First-principles data

AuNiBi2 (P-3m1, No. 164), neutral vacancy on the Bi sublattice (VBi), 36-atom cell | HSE (remark: doubtful) | mean density of states in a window of roughly ±0.4 eV centred on EF: 0.374 states/eV per atom